compound & space group & method & remark & result \\
\hline
monoclinic Ni$_{2}$Co$_{3}$Fe & P2/m, no. 10 & mTASK & another spin order may be lower & total magnetic moment 10.16 μB per formula unit \\
LiMnRhGa & F-43m & DFT-r2SCAN & - & net moment 0.00 μB/formula unit \\